Computed values

Q: What does LDA give for WAsI (space group P-6m2, hexagonal)?
A: The unit-cell volume (6 atoms) is 121.7 Å³ and the volume per atom is 20.29 Å³.

Q: What does PBEsol give for Na4SeS3 (space group P3m1, trigonal)?
A: The unit cell volume is 178.7 Å³ and the number of formula units Z is 1.

Task: estimate the r²SCAN result for Be2Ge3O8 (space group C2/m, monoclinic).
Answer: unit cell volume (26 atoms) 228.5 Å³

Q: What does rVV10 give for 1T-TaSe2?
A: The unit cell volume (3 atoms) is 68.35 Å³ and the volume per atom is 22.78 Å³.

Task: estimate the r²SCAN result for GdGaWO6 (space group P-1, triclinic).
Answer: unit-cell volume 219.2 Å³ and number of atoms in the cell 18

Q: What does r²SCAN give for WIr2Al (space group P4/mmm, tetragonal)?
A: The cell volume V (4 atoms) is 56.55 Å³.

Q: What does r2SCAN+U give for Sr2FeTiO6 (space group Fm-3m, cubic)?
A: The volume of the unit cell is 468.8 Å³ and the number of formula units Z is 4.

Task: estimate the r²SCAN result for K3H2F (space group Immm).
Answer: volume of the unit cell 252.0 Å³ and number of atoms in the cell 12